DFT results

| formula | symmetry | functional | result |
|---|---|---|---|
| cubic Ni2CoFe | Fm-3m, #225 | EAM (force field) | unit cell volume 180.7 Å³; number of atoms in the cell 16 |
| monoclinic SnFr4Te2Se | Cm, #8 | r2SCAN+rVV10 | unit cell volume (Z = 2) 814.4 Å³ |
| BaZnO2 | P3121 | HSE | unit cell volume (12 atoms) 202.0 Å³ |
| Ba6PS3Cl2 | C2/m | r2SCAN+rVV10 | unit cell volume 787.7 Å³; number of formula units Z 2; volume per atom 32.82 Å³ |